Calculated properties

Formula; Space group; Theory; Result
TaSiC2; P6_3mc; MACE-MPA-0 (machine-learned potential); "conventional cell volume 99.74 Å³; number of atoms in the cell 8; volume per atom 12.47 Å³"
CoBeP; F-43m; DFT (r2SCAN); "unit cell volume 132.6 Å³; number of formula units Z 4"
Ni5Pt6; R-3m; DFT (r2SCAN); "cell volume (hexagonal axes) 448.8 Å³; number of formula units Z 3; volume per atom 13.60 Å³"
Sc3GeSe2; C2/m; DFT (r2SCAN); unit cell volume (Z = 4) 496.8 Å³